DFT results

| formula | symmetry | case | functional | remark | result |
|---|---|---|---|---|---|
| Ag3YTe3 | R-3 | mobile holes (h⁺) | HSE06 + SOC | - | thermopower at 300 K for a doping level of 1e+18 cm⁻³ 330 μV K⁻¹; thermopower at 300 K for a doping level of 1e+19 cm⁻³ 154 μV K⁻¹; thermopower at 300 K for a doping level of 1e+20 cm⁻³ 83 μV K⁻¹; thermopower at 300 K for a doping level of 1e+21 cm⁻³ 30 μV K⁻¹ |
| perovskite dysprosium chromite | - | at a temperature of 600 K | r2SCAN+U | - | lattice thermal conductivity κ_L of an individual 100 nm crystallite along the a axis 3.3 W/mK; lattice contribution to the thermal conductivity along b within one grain of size 100 nm 3.1 W/mK; intragrain lattice thermal conductivity along c for a grain size of 100 nm 3.0 W/mK |
| RhRuLa2B2N2 | P-4m2 | - | r2SCAN | - | G 67.3 GPa; elastic modulus 179 GPa; Poisson's ratio 0.33; crystal density 7.86 g/cc; bulk modulus (K) 175 GPa; universal anisotropic index 0.68 |
| CmO2 | Fm-3m | - | r2SCAN | - | mean Bader volume per curium atom 15.0 Å³; ⟨V_Bader⟩(O) 12.4 Å³ |
| RhSbSe | P2_13 | - | r2SCAN | signs depend on the cell's orientation | piezoelectric strain constant d14 -2.3 pC/N |
| DyAg(C2O4)(SO4)·H2O | C2/m | - | r2SCAN+rVV10 | 4f levels left out | E_hull 53 meV per atom; crystal density 4.21 g/cc |
| Al4Co4La3 | I-43m | - | r2SCAN | - | electronic density of states at the Fermi level N(E_F) 0.70 per eV per atom |
| In4N3As | P3m1 | -3.6% uniaxial strain along [0001] | PBEsol | - | frequency of the lowest Γ-point optical mode (negative values denote imaginary frequencies) 28.93 cm⁻¹ |
| RuBiSe | P2_1/c | S on the Se site, at the defect's most favorable μ limit | r2SCAN with HSE06 band edges | - | defect formation energy of the +2 charge state for E_F at the valence band edge 0.53 eV; defect formation energy of the 0 charge state for E_F at the valence band edge 0.14 eV |
| ReEu2CaO6 | P2_1/c | - | HSE06 | - | calculated band gap 0.1 eV |
| CaSrBN2F | R3m | - | r2SCAN | - | total magnetic moment per atom 0.0 μB/atom |
| selenium(IV) oxide | Fdd2 | - | revM06 | - | calculated band gap 5.8 eV |
| Ca7HfN6 | Ibam | - | r2SCAN | - | closest Hf–N contact distance 2.05 Å; closest Ca–N contact distance 2.36 Å |
| alpha-vanadium(V) oxide | Pmmn | Co on the vanadium site | r2SCAN+rVV10 with HSE06 band edges | - | unpaired-electron count n_unp at a net charge of +4 4; unpaired-electron count n_unp at a net charge of 0 2; unpaired-electron count n_unp at a net charge of -2 4 |
| BeCdSi2P4 | I-4 | As on Si's site, site 2d at 0 0.5 0.75, in the growth that favours it most | r2SCAN with HSE06 band edges | - | formation energy with the Fermi level at midgap 1.02 eV |
| ZnMgYCa | P4mm | - | r2SCAN | - | E_form -0.2 eV atom⁻¹ |
| OsNaO3 | Pnma | - | r2SCAN | - | phonon free energy F_ph(50 K) 64 meV per atom; phonon free energy F_ph(100 K) 62 meV per atom; phonon free energy F_ph(200 K) 54 meV per atom; phonon free energy F_ph(298 K) 37 meV per atom; phonon free energy F_ph(600 K) -51 meV per atom; phonon free energy F_ph(1000 K) -223 meV per atom |
| Pd2Lu5Sb | I4/mcm | - | r2SCAN | - | Sb 5s electron count per atom (filled states) 1.4; occupied Sb 5s band centre relative to E_F -10.20 eV; Sb 5p electron count per atom (filled states) 3.8; occupied Sb 5p band centre relative to E_F -3.41 eV |
| VCoFrF6 | C2/m | - | HSE06 | - | largest sphere-integrated Co moment magnitude 2.64 μB; largest sphere-integrated V moment magnitude 1.53 μB |
| C18H10F4N2O5Zn | P-1 | - | r2SCAN+rVV10 | - | mean atoms-in-molecules (AIM) charge on N -1.35 e; mean atoms-in-molecules (AIM) charge on H 0.21 e; mean atoms-in-molecules (AIM) charge on Zn 1.36 e; mean atoms-in-molecules (AIM) charge on C 0.46 e; mean atoms-in-molecules (AIM) charge on O -1.25 e; mean atoms-in-molecules (AIM) charge on F -0.68 e |
| TiHfGe2O8 | I-4 | (001)-plane biaxial strain: +1.6%, cell clamped out of plane | HSE06+BSE | - | binding energy E_bind of the lowest momentum-direct exciton 0.799 eV; lowest dipole-allowed exciton energy 3.326 eV; spectral reflectance at 589 nm 15.80 %; n(589 nm) 2.319 |
| Ga3ZnLa4 | I4/mmm | - | r2SCAN | metallic, and in good metals electrons carry most of the heat | K/G 1.96; longitudinal speed of sound 3.76 km s⁻¹; transverse sound velocity 2.07 km s⁻¹; Debye sound velocity v_D 2.31 km s⁻¹; θ_D 229 K; minimal lattice thermal conductivity (k_min) 0.49 W/mK |
| La2IrCuC | P4/mmm | - | r2SCAN | - | K_0 102 GPa |
| ZrMnLa2S6 | P2_1/c | at a temperature of 600 K | r2SCAN | - | κ_ph ∥ a 0.84 W/mK; lattice thermal conductivity along the b axis 0.96 W/mK; lattice part of the thermal conductivity along c 0.89 W/mK |
| Ni5Co2Hf2 | C2/m | - | r2SCAN | - | relative change in magnetic moment per unit volumetric strain, (dM/M)/(dV/V) 1.35; bulk modulus (K) 197 GPa |
| Ni3Co | P4/nmm | - | r2SCAN | - | K_0 218 GPa |
| In3Ti4 | P6/mmm | - | r2SCAN | - | frequency of the lowest Γ-point optical mode (negative values denote imaginary frequencies) 60.51 cm⁻¹ |
| Cu5Mo(110) surface | P4/mmm | 7.2 Å thin film | HSE06 | doubtful: it includes the strain energy of another functional's geometry | surface energy σ 1.7 J/m^2 |
| LiMnF4·H2O | Pnma | - | r2SCAN+U | - | maximum phonon wavenumber 3759 cm⁻¹; frequency of the uppermost LO branch as q → 0 3759 cm⁻¹; average phonon frequency 616 cm⁻¹; Debye temperature from the mean phonon frequency 1181 K; largest phonon band gap 2032 cm⁻¹; zero-point energy (ZPE) 114.5 meV per atom |
| SnHgCu2Te2S2 | C2 | at a temperature of 300 K | r2SCAN+rVV10 | - | phonon frequency below which 50% of the heat is carried for a grain size of 100 nm 35 cm⁻¹; phonon frequency below which 90% of the heat is carried for a grain size of 100 nm 87 cm⁻¹ |
| FeNiF6 | R-3 | - | AM05 | - | total magnetic moment per atom 0.7 μB/atom |
| Zn6Ru2Cd3Ca | R3m | - | r2SCAN | - | E_form -0.1 eV atom⁻¹ |